Simulation summary

DFT (r2SCAN) gives SrMg₃(CO₃)₄ in #155 a maximum squared thickness-shear coupling factor of 7.3 %, a maximum clamped-film piezoelectric constant e_31,f of 0.79 C/m² and a largest energy harvesting figure of merit e_31,f²/ε of 9.0 GPa.

r²SCAN and HSE06 predicts that Al3CrS6 in R3 has a maximum squared thickness-shear coupling factor of 0.2 %, a maximum clamped-film piezoelectric constant e_31,f of 0.16 C/m² and a largest energy harvesting figure of merit e_31,f²/ε of 0.21 GPa.

DFT (r2SCAN) gives tolovkite (IrSbS) a maximum squared thickness-shear coupling factor of 0.0 %, a maximum clamped-film piezoelectric constant e_31,f of 0.05 C/m² and a largest energy harvesting figure of merit e_31,f²/ε of 0 GPa.

r²SCAN+U and HSE06 gives BaMnMoO6 in P312 a maximum squared thickness-shear coupling factor of 0.1 %, a maximum clamped-film piezoelectric constant e_31,f of 0.29 C/m² and a largest energy harvesting figure of merit e_31,f²/ε of 0.47 GPa.

DFT (r2SCAN) gives Ag₄HgGe₂S₇ in #9 a maximum squared thickness-shear coupling factor of 12.6 %, a maximum clamped-film piezoelectric constant e_31,f of 0.79 C/m² and a largest energy harvesting figure of merit e_31,f²/ε of 5.0 GPa.

r²SCAN+rVV10 and r²SCAN predicts that BaGeAs2 in I-42d has a maximum squared thickness-shear coupling factor of 6.2 %, a maximum clamped-film piezoelectric constant e_31,f of 0.86 C/m² and a largest energy harvesting figure of merit e_31,f²/ε of 4.7 GPa.

DFT (r2SCAN) predicts that BiGaO₂S in #99 has a maximum squared thickness-shear coupling factor of 19.6 %, a maximum clamped-film piezoelectric constant e_31,f of 1.60 C/m² and a largest energy harvesting figure of merit e_31,f²/ε of 9.0 GPa.

DFT (r2SCAN) gives Ta2O5 in Cm a maximum squared thickness-shear coupling factor of 2.8 %, a maximum clamped-film piezoelectric constant e_31,f of 1.26 C/m² and a largest energy harvesting figure of merit e_31,f²/ε of 7.1 GPa.